{"formula": "Hf₂ZrPt₄Sb₄", "sg": "I4̄2m, No. 121", "xc": "r²SCAN", "E above hull [meV/atom]": 0.0, "cohesion energy [eV atom⁻¹]": 5.65, "density [g/cc]": 11.25, "formation energy E_f calculated with spin–orbit coupling (SOC) [eV atom⁻¹]": -0.969}
{"formula": "C₉H₁₁ClN₆O₂", "sg": "P2₁, No. 4", "xc": "r2SCAN+rVV10", "E above hull [meV/atom]": 302, "cohesion energy [eV atom⁻¹]": 4.66, "density [g/cc]": 1.61}